## Sr$_{3}$Fe$_{2}$ScO$_{8}$ in P4/mmm
DFT (r2SCAN) results
mass density: 4.95 g cm⁻³
cohesive energy: 5.58 eV/atom
density of states at the Fermi energy: 0.137 per eV per atom

## BaCuSeF in P4/nmm
r2SCAN+rVV10 results
mass density: 6.19 g cm⁻³
energy relative to the most stable decomposition products: -31 meV per atom
cohesive energy: 4.76 eV/atom

## wurtzite HgTe
DFT (r2SCAN) results
mass density: 7.67 g cm⁻³
energy relative to the most stable decomposition products: 7 meV per atom
cohesive energy: 1.56 eV/atom
density of states at the Fermi energy: 0.005 per eV per atom
observed: HgTe (F-43m): cohesive energy = 295 kJ/mol (heats of formation); HgTe (sphalerite, F-43m): density = 8.0855 g/cm³ (298 K, X-ray density)

## TlLaOF2 in P4/nmm
vdW-DF-cx results
mass density: 7.17 g cm⁻³
energy relative to the most stable decomposition products: 21 meV per atom

## monoclinic CuF$_{2}$
DFT (r2SCAN) results
mass density: 4.90 g cm⁻³
energy relative to the most stable decomposition products: -197 meV per atom
cohesive energy: 3.72 eV/atom
observed: density = 4.85 g/cm³, cohesive energy = 3.55 eV per atom (heats of formation)

## RbMgBr$_{3}$ in P4/mbm
r2SCAN+rVV10 results
mass density: 3.94 g cm⁻³
energy relative to the most stable decomposition products: 18 meV per atom
cohesive energy: 3.25 eV/atom

## V5S4 in I4/m
DFT (r2SCAN) results
mass density: 5.04 g cm⁻³
density of states at the Fermi energy: 0.60 per eV per atom

## CoMnS$_{2}$ in R$\bar{3}$m
DFT (r2SCAN) results
mass density: 4.63 g cm⁻³
energy relative to the most stable decomposition products: 128 meV per atom
cohesive energy: 4.15 eV/atom